Computed values

Within r²SCAN, K2SrZn2H8 (R-3m) is found to have an energy offset between the first and second valence bands of 0.19 eV. Within r2SCAN+rVV10, CsKTl2Br4 (P2/m) is found to have an energy offset between the first and second valence bands of 0.52 eV. C11H17NO3S (P-1) was studied in r2SCAN+rVV10, where its energy offset between the first and second valence bands equals 0.01 eV. NaHgGaF6 (P-31c) was studied in r²SCAN, where its energy offset between the first and second valence bands equals 0.00 eV.